- Na$_6$HgCl$_8$ (Fm$\bar{3}$m, cubic): r2SCAN meta-GGA mean electron mass 0.69 m_e
- MgGaAlTe$_4$ (I$\bar{4}$, tetragonal), 600 K: r²SCAN+rVV10 lattice thermal conductivity (a) 2.0 W/(m K), lattice thermal conductivity (b) 2.0 W/(m K), lattice thermal conductivity (c) 2.7 W/(m K)
- Pt$_2$Ni$_3$Pb$_4$ (P3m1, trigonal), at the lattice parameters of Pt$_2$Ni$_3$Sn$_4$: DFT (PBEsol) density of states within about 0.2 eV of the Fermi level 0.478 states/eV per atom, shear modulus (Hill average) 53.54 GPa, Young's modulus (Hill average) 146.0 GPa, elastic constant C11 239.2 GPa, elastic constant C12 161.5 GPa, elastic constant C13 130.5 GPa
- CdMg$_2$Se$_2$Te (Cmc2$_1$, orthorhombic): r2SCAN meta-GGA lowest optical phonon at the zone centre (negative if imaginary) 41.27 cm⁻¹, mean lattice thermal conductivity at 300 K 5.002 W/(m K), mean lattice thermal conductivity at 300 K with a single isotope of each element 5.142 W/(m K)
- Sr$_2$Mg$_2$SeS$_3$ (Pmm2, orthorhombic): r2SCAN meta-GGA static permittivity 13.7
- RbCuPtCl$_6$ (P312, trigonal): r²SCAN+rVV10 energy above hull 116 meV/atom, cohesive energy 3.14 eV/atom, density 3.71 g/cm³, formation energy with spin-orbit coupling -1.038 eV/atom
- monoclinic PrSc$_3$(BO$_3$)$_4$, (001) facet, terminated by 2 O over Sc, from the bulk band edges: HSE06 hybrid DFT (remark: 4f levels left out) surface electron affinity 1.53 eV
- YAl$_3$Ge$_3$ (R$\bar{3}$, rhombohedral): r2SCAN meta-GGA field gradient Vzz (Ge) 4.60 ×10²¹ V/m², field gradient's asymmetry (Ge) 0.79, quadrupole coupling size (Ge) 21.8 MHz, highest NQR line (Ge) 3.44 MHz
- cubic perovskite KOsO$_3$: LAK density of states within about 0.2 eV of the Fermi level 0.637 states/eV per atom
- SrPtAl (P2$_1$3, cubic): r2SCAN meta-GGA colour CIELAB (L*) 75, colour CIELAB (a*) -5, colour CIELAB (b*) 4, colour CIELAB (C*) 6
- C$_4$H$_7$InO$_5$ (Cmcm, orthorhombic), electron transport: HSE06+SOC Seebeck coefficient at 300 K (doping 1e+18 per cm³) -465 μV/K, Seebeck coefficient at 300 K (doping 1e+19 per cm³) -270 μV/K, Seebeck coefficient at 300 K (doping 1e+20 per cm³) -104 μV/K, Seebeck coefficient at 300 K (doping 1e+21 per cm³) -24 μV/K
- 3R-NbS$_2$: optB86b-vdW density of states within about 0.2 eV of the Fermi level 0.931 states/eV per atom, mean Fermi velocity 2.259 10⁵ m/s
- BaCl$_2$·2H$_2$O (P2$_1$/c, monoclinic): r2SCAN meta-GGA rms displacement at 298 K (H, a) 0.211 Å, rms displacement at 298 K (H, b) 0.191 Å, rms displacement at 298 K (H, c) 0.212 Å, rms displacement at 298 K (Cl, a) 0.151 Å, rms displacement at 298 K (Cl, b) 0.141 Å, rms displacement at 298 K (Cl, c) 0.144 Å
- Hf$_2$PS$_2$ (R$\bar{3}$m, rhombohedral): r²SCAN+rVV10 daylight through a 10 nm film 51 %, width of hyperbolic range 0.70 eV, mean interband ε2 from 800 to 2500 nm 2.6
- CuPt-ordered Ga$_2$AsP, Vac$_{\mathrm{As}}$ center: HSE06 hybrid DFT (remark: further charges may be stable) transition level above valence band (+1/0) 0.78 eV, transition level below conduction band (+1/0) 1.07 eV, transition level above valence band (0/-1) 0.84 eV, transition level below conduction band (0/-1) 1.01 eV, transition level above valence band (-1/-2) 1.49 eV, transition level below conduction band (-1/-2) 0.37 eV
- Y$_4$Te$_3$Se$_2$S$_2$ (C2/m, monoclinic): r²SCAN+rVV10 elastic constant (C44) 21.9 GPa, elastic constant (C55) 32.5 GPa, elastic constant (C66) 28.1 GPa, elastic constant (C15) -2.2 GPa, elastic constant (C25) 0.5 GPa, elastic constant (C35) -2.9 GPa